Calculated properties

- Ga2Ni4YZr (P-6m2): DFT-r2SCAN Ga-site Vzz 10.6 ×10²¹ V/m², η of the EFG at Ga 0.00, modulus of the gallium nuclear quadrupole coupling e²Qq/h 43.6 MHz, max. NQR freq. (Ga) 21.8 MHz
- CuDySi (P63/mmc): DFT-r2SCAN imaginary part of the dielectric constant due to interband transitions at 0.5 eV 6.9, imaginary part of the dielectric constant due to interband transitions at 0.75 eV 9.5, imaginary part of the dielectric constant due to interband transitions at 1 eV 68, imaginary part of the dielectric constant due to interband transitions at 1.25 eV 36, imaginary part of the dielectric constant due to interband transitions at 1.5 eV 25, imaginary part of the dielectric constant due to interband transitions at 2 eV 13
- Cr3GeSbSiTi3 (P-6), double counting: fixed, bands: pbesol, kelvin: 600: PBEsol+DMFT at 600 K with no U on the anions and a fixed double counting spectral weight on magnetic ions normalised to the total at the poorer edge of the DMFT energy gap, assigned 0 if there is no gap or a broad band sets it 0.00 %
- LaPtAgAl5 (Imm2): DFT-r2SCAN n(La 5d) per atom summed over filled states 2.2, occupied La 5d band center relative to the Fermi level -2.54 eV, n(La 4f) per atom summed over filled states 0.2, occupied La 4f band center relative to the Fermi level -1.60 eV, n(Pt 5d) per atom summed over filled states 9.0, occupied Pt 5d band center relative to the Fermi level -4.57 eV
- CaLiN (P42/mmc): DFT (LDA) mh* (harmonic average over directions) 0.556 m_0
- chalcopyrite BeP2Sn: DFT-r2SCAN shear modulus G 55.2 GPa, modulus of elasticity 134 GPa, lateral contraction ratio ν 0.22, mass density 3.96 g/cm^3, bulk modulus −V(∂P/∂V) 79.0 GPa, elastic anisotropy index Aᵁ 0.33
- IrZn8 (I4/mmm): DFT-r2SCAN density of states at the Fermi energy including spin-orbit interaction 0.26 per eV per atom, cohesive energy Ec including the spin-orbit interaction 2.10 eV atom⁻¹
- Al2AmSe4 (Cccm): DFT-HSE06 calculated band gap 2.2 eV
- VIBr (P21/m): r2SCAN+U+rVV10 electron band mass 3.00 m_0
- calcite-type titanium(III) borate (01-12) surface (R-3c): DFT-r2SCAN surface energy σ 1.1 J m⁻²
- CrNi9Si2 (P4/mmm): DFT-r2SCAN imaginary part of the dielectric constant due to interband transitions at 0.5 eV 65, imaginary part of the dielectric constant due to interband transitions at 0.75 eV 58, imaginary part of the dielectric constant due to interband transitions at 1 eV 64, imaginary part of the dielectric constant due to interband transitions at 1.25 eV 52, imaginary part of the dielectric constant due to interband transitions at 1.5 eV 50, imaginary part of the dielectric constant due to interband transitions at 2 eV 28
- CaH6LuNa (P-6), V_{H} (q = 0) (10-fold site), 27-atom simulation cell, with respect to the elemental phases: DFT-HSE06 ΔEf 1.4 eV
- film of Ge3N4(10-10) on Li3NbO4(110): r2SCAN+rVV10 with HSE06 band edges hole barrier from Ge3N4 into Li3NbO4 2.62 eV, electron barrier from Li3NbO4 into Ge3N4 0.959 eV
- K3MoO8Sc3 (C2/m): r2SCAN+U mh at 3° to [100] 28 m_0, b-axis hole mass mh,b 32 m_0
- CdCrO4 (Cmcm): DFT-r2SCAN formation energy -1.7 eV atom⁻¹
- film of Sr3As4(010) on tetragonal BaTiO3(110): r2SCAN+rVV10 with HSE06 band edges hole barrier from Sr3As4 into BaTiO3 3.07 eV, electron barrier from BaTiO3 into Sr3As4 0.911 eV
- Cl5OTe7W (Pcca): r2SCAN+rVV10 conduction-band effective mass along c 0.63 m_0
- corundum-type Mg4O9Ta2, conduction electrons: HSE06+SOC Seebeck coefficient S at T = 300 K and doping concentration 1e+18 cm⁻³ -528 μV K⁻¹, Seebeck coefficient S at T = 300 K and doping concentration 1e+19 cm⁻³ -333 μV K⁻¹
- BiBrO2Sr (Cmcm): r2SCAN shifted to the HSE06 gap refractive index in the long-wavelength limit 2.03, electronic contribution to the dielectric constant 4.13, n(589 nm) 2.09, Δn(λ → ∞) 0.107, Δn at 589 nm 0.117, Abbe number 26
- BeCd2O3 (Cmc21), N_{O}, 8b position, fractional coordinates 0.14, 0.19, 0.55, optimal growth conditions for forming the defect: r2SCAN with HSE06 band edges formation energy E_f of the defect with charge +1 for a Fermi level at the top of the valence band 2.39 eV, formation energy E_f of the defect with charge 0 for a Fermi level at the top of the valence band 3.31 eV, formation energy E_f of the defect with charge -1 for a Fermi level at the top of the valence band 4.97 eV
- Cl6GaKTh (P-31c): r2SCAN+rVV10 nearest-neighbour bond length d(Th–Cl) 2.69 angstrom, nearest-neighbour bond length d(Ga–Cl) 3.01 angstrom, nearest-neighbour bond length d(K–Cl) 3.10 angstrom
- Au5InLa (P4/nmm): DFT-r2SCAN density of states at the Fermi energy including spin-orbit interaction 0.45 per eV per atom
- AcRbTe4 (P4/nbm): r2SCAN+rVV10 average partial charge on rubidium by Bader partitioning 0.79 e, average partial charge on actinium by Bader partitioning 1.87 e, average partial charge on tellurium by Bader partitioning -0.67 e
- Cl4LiRbSn (P21/m): r2SCAN+rVV10 electron effective mass along b 1.2 m_0, electron effective mass me* at 7° to [101] 3.5 m_0, electron effective mass me* at 11° to [10−1] 3.8 m_0
- TiMoSSe3 (P3m1), +1.6% biaxial strain in the (0001) plane, other dimensions held: HSE06+D3(BJ) calculated band gap 0.0 eV
- Ag2Al2Se3Te (C2), -3% biaxial strain in the (001) plane, other dimensions held: MN15 calculated Eg^dir 3.730 eV
- Ga3NiTi2 (Pmm2): DFT-r2SCAN unscreened Drude plasma energy 2.84 eV, smallest eigenvalue of the unscreened plasma frequency tensor 1.70 eV, lowest-energy plasmon 15.38 eV, solar energy absorption of an opaque layer 45 %, VLT (10 nm film) 27 %, width of the energy range where the principal components of Re ε differ in sign 0.00 eV
- niocalite Ca7FNbO17Si4, H_{i}: r2SCAN with HSE06 band edges trap level Et − Ev (+/-) 4.00 eV, trap depth Ec − Et (+/-) 1.58 eV
- Ir5RuV4 (P4/mmm): DFT-r2SCAN Ru-site Vzz -1.54 ×10²¹ V/m², η of the EFG at Ru 0.00, modulus of the ruthenium nuclear quadrupole coupling e²Qq/h 17.2 MHz, max. NQR freq. (Ru) 5.15 MHz
- LiNa3Pa2Se6 (C2/m): r2SCAN+rVV10 hull distance 3 meV atom⁻¹, E_coh 4.48 eV atom⁻¹, mass density 5.49 g/cm^3, formation energy per atom including spin-orbit coupling -1.566 eV atom⁻¹
- α-gadolinium disilicate, T = 300 K: DFT-r2SCAN κL 1.7 W/m·K, monoisotopic lattice thermal conductivity 1.7 W/m·K, lattice thermal conductivity at a crystallite size of 100 nm 1.5 W/m·K, thermal diffusivity of the lattice 0.74 mm²/s, volumetric heat capacity at constant volume 2.32 MJ/(m³ K), mode-heat-capacity-weighted average anharmonic linewidth as a percentage of frequency 2.2
- MgPdZn2 (I4/mmm): r2SCAN-L in-plane ρ0 × λ (⊥ c) 10.68 10⁻¹⁶ Ω m², ρ0 × λ (∥ c) 17.06 10⁻¹⁶ Ω m²